[HISS] hexagonal AgInSn (No. 186): DOS within ~0.2 eV of E_F = 0.398 states/eV per atom
[r2SCAN-L] CaCdGe (P4/nmm): DOS within ~0.2 eV of E_F = 0.179 states/eV per atom
[optPBE-vdW] trigonal NbHf2Se2Te4 (No. 156): DOS within ~0.2 eV of E_F = 0.632 states/eV per atom
[DFT-LDA] Sc2PtPd (P4/mmm): DOS within ~0.2 eV of E_F = 0.629 states/eV per atom, avg. Fermi velocity v_F = 6.134 10⁵ m/s
[DFT (PBEsol)] cubic LaPtCu4 (No. 216): DOS within ~0.2 eV of E_F = 0.525 states/eV per atom, VRH shear modulus G = 46.08 GPa, Hill Young's modulus E_H = 124.1 GPa, elastic stiffness constant C11 = 194.5 GPa, elastic stiffness constant C12 = 104.9 GPa, elastic stiffness constant C44 = 46.95 GPa
[vdW-DF-cx] Mg2LuWO6 (R3): DOS within ~0.2 eV of E_F = 0.774 states/eV per atom
[DFT (PBEsol)] hexagonal Au3Ag2In (No. 187): DOS within ~0.2 eV of E_F = 0.280 states/eV per atom
[vdW-DF-cx] ScNbRuRh (F-43m): DOS within ~0.2 eV of E_F = 0.831 states/eV per atom, avg. Fermi velocity v_F = 3.147 10⁵ m/s
[r2SCAN meta-GGA] CrMn2 (Fd-3m), on the lattice of WMn2 (remark: doubtful): DOS within ~0.2 eV of E_F = 1.410 states/eV per atom, degree of spin polarisation around E_F = 46.69 %, maximum spin magnetic moment on a single atom = 1.621 Bohr magnetons
[OFR2] hexagonal Ti2Sn (No. 194) (remark: doubtful): DOS within ~0.2 eV of E_F = 0.494 states/eV per atom
[DFT (PBEsol)] monoclinic WSTe (No. 10): DOS within ~0.2 eV of E_F = 0.354 states/eV per atom
[HISS] YCu2Si2, (100)-oriented slab, thickness ≈ 8 Å, Au substituted for the outermost Cu: DOS within ~0.2 eV of E_F = 0.311 states/eV per atom
[DFT (PBEsol)] hexagonal TiSn (No. 194): DOS within ~0.2 eV of E_F = 0.412 states/eV per atom
[DFT (PBEsol)] LiNi2P2 (I4/mmm), +3% biaxial strain in the (001) plane: DOS within ~0.2 eV of E_F = 0.493 states/eV per atom, strain energy E_s = 13.49 meV per atom, average in-plane stress (tensile positive) = 5.543 GPa
[revTPSS] orthorhombic W2RuNi (No. 25) (remark: doubtful: the average over energy may be far from the value at the Fermi level itself, and can even change the other way): DOS within ~0.2 eV of E_F = 0.910 states/eV per atom
[TPSS] HfTiP (P-62m): DOS within ~0.2 eV of E_F = 0.885 states/eV per atom